First-principles data

formula  symmetry  method  total magnetic moment without the Tb 4f contribution [μB per formula unit]
Zn₂TbGdAs₂O₂  P4mm  DFT-r2SCAN  0.00